[HSE06 hybrid DFT] Be2SnPbSb4 (I-4): D(E) averaged from about 0.4 eV below to about 0.4 eV above E_F = 0.050 states/eV per atom, mixing energy relative to BeSnSb₂ and BePbSb₂ in the I4̄2d structure = 1.069 meV atom⁻¹
[r2SCAN+SOC] rhombohedral Y₁₂Pb₂As₇Sb₇ (R3̄), long dopant–dopant distance: D(E) averaged from about 0.4 eV below to about 0.4 eV above E_F = 0.284 states/eV per atom
[HSE03] MgY2Zn2Cd2 (P-1), P-1 order with 43% unlike pairs: D(E) averaged from about 0.4 eV below to about 0.4 eV above E_F = 0.518 states/eV per atom
[DFT-LDA] monoclinic Mn₈P₂Sb₅As (Cm): D(E) averaged from about 0.4 eV below to about 0.4 eV above E_F = 0.765 states/eV per atom, spin polarization P close to the Fermi level = -35.15 %, highest spin moment of any atom = 2.077 Bohr magnetons
[vdW-DF-cx] orthorhombic InGaNAs (Pmm2): D(E) averaged from about 0.4 eV below to about 0.4 eV above E_F = 0.173 states/eV per atom
[DFT-LDA] beta-diniobium carbide: D(E) averaged from about 0.4 eV below to about 0.4 eV above E_F = 0.501 states/eV per atom
[rev-vdW-DF2] delta-Pd₂Al₃: D(E) averaged from about 0.4 eV below to about 0.4 eV above E_F = 0.237 states/eV per atom
[DFT (PBEsol)] tetragonal NbCo₂Ga (I4/mmm): D(E) averaged from about 0.4 eV below to about 0.4 eV above E_F = 0.502 states/eV per atom, spin polarization P close to the Fermi level = 12.37 %, frequency of the highest optical mode at Γ in the computed cell = 252.7 cm⁻¹, highest spin moment of any atom = 1.012 Bohr magnetons
[SCAN+rVV10] trigonal TiMo₃S₄Se₄ (P3m1), neutral vacant Se site (site 1 of 4), cell size N_atoms = 36: D(E) averaged from about 0.4 eV below to about 0.4 eV above E_F = 0.176 states/eV per atom
[BLYP] tetragonal PtAg₅ (P4/mmm), neutral vacant Pt site, cell size N_atoms = 24: D(E) averaged from about 0.4 eV below to about 0.4 eV above E_F = 0.345 states/eV per atom
[r2SCAN meta-GGA] rhombohedral CaPt₅Bi₆ (R32): D(E) averaged from about 0.4 eV below to about 0.4 eV above E_F = 0.441 states/eV per atom, frequency of the highest optical mode at Γ in the computed cell = 162.6 cm⁻¹
[PBEsol+SOC] monoclinic neptunium disilicide (C2/c), Ta substituting for Np, on 1 of 8 sublattice sites: D(E) averaged from about 0.4 eV below to about 0.4 eV above E_F = 1.422 states/eV per atom, net spin magnetization integrated over the cell = 3.093 Bohr magnetons, highest spin moment of any atom = 2.908 Bohr magnetons, largest absolute orbital contribution to an atom's magnetic moment = 2.628 Bohr magnetons